At the r²SCAN+rVV10 level, SrHgGa2Cl8 [R-3] shows a band centre from the valence band top (filled shells, Cl 3p) of -3.54 eV. At the r²SCAN+rVV10 level, AlBr5Cs2Hg [I4mm] shows a band centre from the valence band top (filled shells, Br 4p) of -1.66 eV.